First-principles data

When PdAl2 (Fm-3m) is calculated with GGA-PBEsol, the compression modulus is 121 GPa.
When TmCu2Si2 (I4/mmm) is calculated with r²SCAN, the compression modulus is 129 GPa.
When YO (P-3m1) is calculated with r2SCAN+rVV10, the compression modulus is 83 GPa.
When Ta2Nb (I4/mmm) is calculated with r²SCAN, the compression modulus is 193 GPa.